{"compound": "Rb2InNp3O12", "space_group": "C2/m", "system": "237Np Mössbauer spectrum", "method": "DFT-r2SCAN", "⟨δ⟩ relative to NpAl2 [mm/s]": -68}